First-principles data

CaZn(CO3)2 (space group R-3)
functional: r2SCAN
cell volume (hexagonal axes, Z = 3): 321.0 Å³
volume per atom: 10.70 Å³